Computed values

| formula | space group | functional | average distance from W to its 12 nearest neighbors [Å] |
|---|---|---|---|
| Mo$_3$WIr$_2$Ni$_2$ | Fmm2 | DFT (r2SCAN) | 2.704 |